DFT results

F$\bar{4}$3m AlAs(110) on C2 BaTi$_2$O$_5$(10$\bar{1}$) by r²SCAN+rVV10 with HSE06 band edges -> valence band lineup (film measured from the substrate) 2.75 eV, conduction band lineup (film measured from the substrate) 1.16 eV